| Formula | Space group | Functional | DMFT gap in the paramagnetic phase [eV] | DFT+DMFT mass enhancement factor | DMFT electronic specific heat coefficient per formula unit [mJ/(mol K²)] | Maximum instantaneous local moment along a single axis (DMFT) [μB] | Largest long-lived local moment along one axis in paramagnetic DMFT [μB] |
|---|---|---|---|---|---|---|---|
| Ta2Cr2C3 | C2/m | r2SCAN+DMFT at 600 K with a fixed double counting, paramagnetic | 0.0 | 1.27 | 10.2 | 1.93 | 0.29 |